DFT results

Au₁₀ZnIn₆ in C2/m
functional: DFT-r2SCAN
(ρλ)_max (worst transport axis): 20.1 ×10⁻¹⁶ Ω m²

Ti₂VIn in Cmcm
functional: r²SCAN+rVV10
D_calc: 6.23 g/cm³
energy above the convex hull of competing phases: 24 meV atom⁻¹
cohesive energy (E_coh): 4.53 eV atom⁻¹
density of states at the Fermi level: 0.34 per eV per atom

Na₃Ag₂AuC₆ in C2/m
functional: DFT-PBEsol
ε(0): 6.8

Sc₃TiCo₄ in P4/mmm
functional: DFT-r2SCAN
R(450 nm): 52 %
R(550 nm): 50 %
R(633 nm): 46 %
R(650 nm): 45 %

NaSrBiSe₃ in P2₁/m
functional: r²SCAN with spin–orbit coupling
spin-splitting energy ΔE (VB): 0.00 meV
k-linear spin-splitting coefficient of the valence band: 0.00 eV Å
SOC-induced conduction-band spin splitting: 0.00 meV
spin-splitting coefficient α for conduction electrons: 0.00 eV Å

YZrRu in P6̄2m
functional: DFT-r2SCAN
number of 4d electrons per yttrium atom in filled states: 1.9
Y 4d-band center vs. E_F (occupied states): -1.96 eV
number of 4d electrons per zirconium atom in filled states: 3.0
Zr 4d-band center vs. E_F (occupied states): -1.94 eV
number of 4d electrons per ruthenium atom in filled states: 7.5
Ru 4d-band center vs. E_F (occupied states): -2.14 eV

MgZr₃C in Pm3̄m
functional: DFT (LDA)
remark: without LO-TO splitting
maximum zone-center phonon frequency (no LO-TO splitting): 594 cm-1

C₉H₁₆N₃O₂P in P2₁
functional: r²SCAN with spin–orbit coupling
spin-splitting energy ΔE (VB): 0.00 meV
SOC-induced conduction-band spin splitting: 0.00 meV